Formula; Space group; Theory; Result
rocksalt zirconium nitride; Fm-3m; PBE; "volume of the conventional unit cell 97.85 Å³; number of atoms in the cell 8"
BaRhSn5; P4/mmm; r2SCAN; volume of the conventional unit cell (Z = 1) 183.5 Å³
Nb2CSi; R-3m; SevenNet-0 (machine-learned potential); "conventional cell volume (hexagonal axes, 12 atoms) 171.9 Å³; volume per atom 14.32 Å³"
Re3Te4Br; P-1; r2SCAN+rVV10; "cell volume V 423.7 Å³; number of atoms in the cell 16; volume per atom 26.48 Å³"
V6WCr; P4/mmm; PBEsol; "cell volume 104.9 Å³; number of atoms in the cell 8"
Ca3VO4; P2/c; HSE06; "unit cell volume 202.7 Å³; number of formula units Z 2"
Hf2Zr2TiN5; Immm; r2SCAN; "unit cell volume 228.1 Å³; number of atoms in the cell 20"
PdIn2; I4/mcm; SevenNet-0 (machine-learned potential); conventional cell volume (Z = 4) 259.1 Å³
Ti2S; P63/mmc; r2SCAN+SOC; "volume of the unit cell 96.36 Å³; number of formula units Z 2; volume per atom 16.06 Å³"
NiZn2Al; P63/mmc; optB86b-vdW; "volume of the conventional unit cell (Z = 2) 110.5 Å³; volume per atom 13.82 Å³"
Fe2Co4CGe2; I4/mmm; PBEsol; unit cell volume (18 atoms) 184.0 Å³
PbReS2Se2; P3m1; rev-vdW-DF2; "cell volume 135.9 Å³; number of atoms in the cell 6"
CuFeAu2O4; P2/m; r2SCAN+U; "volume of the conventional unit cell 97.04 Å³; number of atoms in the cell 8"
Ti2Si; I4/mcm; r2SCAN; "unit-cell volume 185.0 Å³; number of formula units Z 4; volume per atom 15.42 Å³"
Mg4AsSe2I; I-4; HSE06; volume of the unit cell (Z = 2) 458.5 Å³
Zn6HgSe3Te4; R3m; HSE06; "unit-cell volume (hexagonal axes, Z = 3) 1148 Å³; volume per atom 27.33 Å³"